Simulation summary

ZrNbW6 (P4/mmm, No. 123) was studied in r2SCAN meta-GGA, where its mean interband ε2 from 800 to 2500 nm equals 32. MgGaAl2 (P4/mmm) was studied in r2SCAN meta-GGA, where its mean interband ε2 from 800 to 2500 nm equals 63. SnMo6S8 Chevrel phase was studied in r2SCAN meta-GGA, where its mean interband ε2 from 800 to 2500 nm equals 6.2. Within r2SCAN meta-GGA, Sr2Ga3Al4Sn (P-4m2, No. 115) is found to have a mean interband ε2 from 800 to 2500 nm of 21. Within r2SCAN meta-GGA, UCu2P2 (P-3m1, No. 164) is found to have a mean interband ε2 from 800 to 2500 nm of 16. Within r2SCAN meta-GGA, YIrPtSi2 (P4/nmm, No. 129) is found to have a mean interband ε2 from 800 to 2500 nm of 25. Ag4Te3Se2 (C2/m) was studied in r2SCAN+rVV10, where its mean interband ε2 from 800 to 2500 nm equals 20. Within r2SCAN meta-GGA, Ti2WSn (P4/mmm) is found to have a mean interband ε2 from 800 to 2500 nm of 34. Mg2IrIn3 (P63/mmc, No. 194) was studied in r2SCAN meta-GGA, where its mean interband ε2 from 800 to 2500 nm equals 33. Zr2NbGe6 (C222, No. 21) was studied in r2SCAN meta-GGA, where its mean interband ε2 from 800 to 2500 nm equals 32. Within r2SCAN meta-GGA, Ti2CuAl (P4/mmm, No. 123) is found to have a mean interband ε2 from 800 to 2500 nm of 30. Sc2Pd9Au (P4/mmm, No. 123) was studied in r2SCAN meta-GGA, where its mean interband ε2 from 800 to 2500 nm equals 35. Within r2SCAN meta-GGA, La2Ir3Al9 (Cmcm, No. 63) is found to have a mean interband ε2 from 800 to 2500 nm of 15. Ba4ONF2 (P2/m, No. 10) was studied in r2SCAN meta-GGA, where its mean interband ε2 from 800 to 2500 nm equals 0.40. BiSc4Te3 (I4/mmm, No. 139) was studied in r2SCAN+rVV10, where its mean interband ε2 from 800 to 2500 nm equals 5.1. Within r2SCAN meta-GGA, Ta3V3Ir2 (R32) is found to have a mean interband ε2 from 800 to 2500 nm of 56. Within r2SCAN meta-GGA, SrPd5Bi2 (Immm, No. 71) is found to have a mean interband ε2 from 800 to 2500 nm of 33. Within r2SCAN meta-GGA, La2Pd3PtSb4 (P-4m2) is found to have a mean interband ε2 from 800 to 2500 nm of 31. SrIr2Zn (R-3m, No. 166) was studied in r2SCAN meta-GGA, where its mean interband ε2 from 800 to 2500 nm equals 39. Zr4Al2S (C2/m) was studied in r2SCAN meta-GGA, where its mean interband ε2 from 800 to 2500 nm equals 27. Within r2SCAN meta-GGA, MgPd4Cu (C2/m, No. 12) is found to have a mean interband ε2 from 800 to 2500 nm of 28. Zr12ZnAl3 (P4/mmm) was studied in r2SCAN meta-GGA, where its mean interband ε2 from 800 to 2500 nm equals 51. TiV2Cr (P4/mmm, No. 123) was studied in r2SCAN meta-GGA, where its mean interband ε2 from 800 to 2500 nm equals 28. Ti4IrS8 (C2/m, No. 12) was studied in r2SCAN meta-GGA, where its mean interband ε2 from 800 to 2500 nm equals 17. Nb2MnSi3 (P63/mmc) was studied in r2SCAN meta-GGA, where its mean interband ε2 from 800 to 2500 nm equals 38. Zr4N3 (C2/m, No. 12) was studied in r2SCAN meta-GGA, where its mean interband ε2 from 800 to 2500 nm equals 34. SrRhCuSi2 (I-4m2) was studied in r2SCAN meta-GGA, where its mean interband ε2 from 800 to 2500 nm equals 29.